In2ZnCaN2 (Imma) | r2SCAN | volume of the unit cell: 404.1 Å³ | number of atoms in the cell: 24
CaNH (P4/nmm) | PBE | cell volume (Z = 2): 85.74 Å³
AlSr3O (Pm-3m) | r²SCAN+rVV10 | conventional cell volume (Z = 1): 136.5 Å³
cubic TiRb2F6 | r2SCAN | volume of the conventional unit cell: 630.4 Å³ | number of atoms in the cell: 36